{"formula": "cubic BeTe (beryllium telluride)", "sg": "F-43m", "xc": "TASK", "calculated Eg^dir − Eg (TASK) [eV]": 1.61}
{"formula": "rhombohedral CaAl2As2 (calcium aluminum arsenide)", "sg": "R-3m", "xc": "TASK", "calculated Eg^dir − Eg (TASK) [eV]": 1.36}